monoclinic CeWO3N [No. 9] / r2SCAN+rVV10 (remark: the magnetic order is undecided) / magnetization M 0.17 μ_B/atom
tetragonal GaAl3Sb4 [No. 121] / DFT-PBEsol / lowest zone-center optical phonon frequency (negative if imaginary) 57.87 1/cm / mean κ_lat (T = 300 K) 31.49 W/m-K / κ_lat ⊥ c at 300 K 32.02 W/m-K / κL,c(300 K) 30.42 W/m-K / κl,avg (300 K, no isotope scattering) 32.11 W/m-K
tetragonal TaRuCo2 [No. 123] / DFT-PBE / θD from the mean sound velocity 448.8 K
cubic BAs / DFT-PBE / hole effective mass mh* harmonically averaged over directions 0.232 m_0
rhombohedral Na3SbSeS3 [No. 160] / DFT (r2SCAN) / formation energy per atom -0.92 eV per atom
PbBi2O4Br2 [I4/mmm] / hybrid DFT (HSE06) / calculated Eg 0.86 eV
CuAu-ordered AgInSe2 / r2SCAN+rVV10 / G-modulus 12 GPa / Young's modulus (Y) 34 GPa
monoclinic Bi3SbSe3Te3 [No. 6], freestanding sheet, 1 layer / PBE+D3(BJ) / cleavage energy Ecl 0.41 J/m²
tetragonal Rb2Mn6CuP5 [No. 107] / DFT (r2SCAN) / magnetization M 0.00 μ_B/atom
hexagonal La2O3 (11-20) [No. 164], 7.8 Å film / DFT-PBEsol / calculated Eg 2.78 eV; vs experiment: bulk La2O3 (P-3m1): band gap = 6.0 eV (indirect, approximate)
orthorhombic Ba4CaZr3O11 [No. 38] / hybrid DFT (HSE06) / calculated direct gap Eg^dir 4.49 eV
cubic GaP, +0.8% biaxial strain in the (001) plane / DFT-PBEsol / electron effective mass m* 0.31 m_0; vs experiment: unstrained GaP (F-43m): electron mass = 0.34 m_e (minimum on [100] axis, liquid-helium temperature)